When O on N's site in β-Si3N4 (P63/m) is calculated with HSE06 (remark: the host may rearrange around O_N(-1)), the transition level above valence band (+1/-1) is 3.95 eV and the transition level below conduction band (+1/-1) is 1.83 eV.
When a vacancy on the S sublattice in rhombohedral Cd1 In1 P1 S1 (No. 160) is calculated with DD-RSH-CAM, the transition level above valence band (+2/0) is 0.85 eV and the transition level below conduction band (+2/0) is 0.94 eV.
When a vacancy on the S sublattice in orthorhombic bismuth oxysulfide (No. 58) is calculated with HSE06 (remark: further charges may be stable), the transition level above valence band (+2/+1) is 1.58 eV, the transition level below conduction band (+2/+1) is 0.00 eV, the transition level above valence band (+1/0) is 1.58 eV and the transition level below conduction band (+1/0) is 0.00 eV.
We ran HSE06 on Na on Ca's site in Ca4(CN2)N2 (Pnma) (site 4c at 0.38 0.25 0.88) (remark: further charges may be stable) and found that its transition level above valence band (+2/-1) is 0.68 eV and its transition level below conduction band (+2/-1) is 2.11 eV.